Simulation summary

Task: estimate the r2SCAN+rVV10 with HSE06 band edges result for interstitial H in SrSb2F12 (P-1) (in the growth that favours it most) (remark: further charges may be stable).
Answer: ΔE_f(q = +1) with the Fermi energy at the VBM -3.84 eV, ΔE_f(q = 0) with the Fermi energy at the VBM 1.39 eV and ΔE_f(q = -1) with the Fermi energy at the VBM 6.46 eV

Task: estimate the DFT-r2SCAN result for Sc₂IrPd (#123).
Answer: Sc 3d projected DOS at the Fermi level (states/eV per Sc atom) 0.38, Ir 5d projected DOS at the Fermi level (states/eV per Ir atom) 0.18 and Pd 4d projected DOS at the Fermi level (states/eV per Pd atom) 0.19

Q: What does r2SCAN+rVV10 give for monolayer MoTe₂ on an Ag(100) electrode?
A: The unrelaxed work of separation W_sep is 0.768 J/m^2, the interfacial spacing is 2.801 Å and the WF of the contact is 4.356 eV.

Task: estimate the r2SCAN+rVV10 result for P63/mmc Lu(0001) on Fd-3m NdPt2(111).
Answer: W_sep 3.30 J/m^2, shortest film–substrate distance 2.63 Å and contact potential difference Φ(Lu) − Φ(NdPt₂) -0.589 eV

Q: What does HSE06+SOC give for hole carriers in Ti₃GaC₂ MAX phase?
A: The Seebeck coefficient α for a doping density of 1e+18/cm³ at 300 K is 8 μV/K, the Seebeck coefficient α for a doping density of 1e+19/cm³ at 300 K is 8 μV/K, the Seebeck coefficient α for a doping density of 1e+20/cm³ at 300 K is 8 μV/K and the Seebeck coefficient α for a doping density of 1e+21/cm³ at 300 K is 8 μV/K.

Q: What does r2SCAN+U give for FrCrF₆ (#12)?
A: The effective valence band density of states (300 K) is 1.6e+21 per cm³, the energy separation to the next valence band of the same spin is 1.25 eV and the absolute VBM↑–VBM↓ separation is 1.25 eV.

Q: What does r2SCAN+U give for Cs₃PuF₇ (#8)?
A: The theoretical VBM–CBM gap is 2.44 eV.

Task: estimate the DFT-PBEsol result for CsKSnF6 (P312).
Answer: conduction-band effective mass 0.76 m0